r²SCAN predicts that Mn$_{5}$Sn$_{7}$ in #107 has a shear modulus of 32 GPa and a Young's modulus of 80 GPa.
r²SCAN gives VPd2 in Immm a shear modulus of 77.6 GPa, a Young's modulus of 203 GPa, a Poisson ratio of 0.31, a density of 10.1 g/cm³, a hydrostatic bulk modulus of 178 GPa and a universal anisotropy index of 1.1.